MgIrNiGa [No. 216] by PBEsol → VRH Poisson's ratio 0.378